Simulation summary

* hexagonal Mo1 Pt3 Ru3 Ta1 in P-6m2, Ag replacing Ru, 1 out of 9: GGA-PBEsol density of states within about 0.4 eV of the Fermi level 0.622 states/eV per atom
* HfZr6In in P-6m2: GGA-PBEsol density of states within about 0.4 eV of the Fermi level 0.995 states/eV per atom
* Ni5SnGe in P4/mmm, As substituting for Ge, 1 in 4: GGA-PBEsol (remark: doubtful: the average over energy may be far from the value at the Fermi level itself, and can even change the other way) density of states within about 0.4 eV of the Fermi level 0.419 states/eV per atom
* Ti3Nb2V2N7 in R3m: DFT-LDA density of states within about 0.4 eV of the Fermi level 0.589 states/eV per atom
* Co4Si3Ge5 in P-43m: HSE density of states within about 0.4 eV of the Fermi level 0.289 states/eV per atom
* rhombohedral Cr1 Ru2 Sn1 in R-3m: r²SCAN density of states within about 0.4 eV of the Fermi level 0.339 states/eV per atom, largest spin moment on one atom 2.633 μB
* hexagonal Au2 Nb1 in P6/mmm: vdW-DF-C09 density of states within about 0.4 eV of the Fermi level 0.382 states/eV per atom